Computed values

compound; space group; method; remark; net magnetic moment [μB per formula unit]
TaV2WTe8; Imm2, orthorhombic; r2SCAN+rVV10; another spin order may be lower; 2.11
PtNb8Se20; C2/m, monoclinic; r2SCAN+rVV10; -; 0.00
PbBeF4; Pnma, orthorhombic; r2SCAN; -; 0.00
HfZnP; P2_1/m, monoclinic; r2SCAN+rVV10; -; 0.00
YbPd2Si; Pnma; r2SCAN; -; 0.4
chalcopyrite MnGeAs2; -; BLYP; in its own antiferromagnetic order; 0.00
NbO(AsO4); Pnma, orthorhombic; r2SCAN; -; 0.00
Ti2Ta5V2Ge3C6; P-6m2, hexagonal; r2SCAN; the magnetic order is undecided; 0.87